First-principles data

| Crystal | Symmetry | Functional | Electric field gradient Vzz at Ra [×10²¹ V/m²] | η of the EFG at Ra | Electric field gradient Vzz at La [×10²¹ V/m²] | η of the EFG at La | Magnitude of CQ(La) [MHz] | Frequency of the uppermost La NQR line [MHz] |
|---|---|---|---|---|---|---|---|---|
| RaLa2Br8 | C2/m | r²SCAN+rVV10 | 13.6 | 0.51 | 6.04 | 0.06 | 30.1 | 6.45 |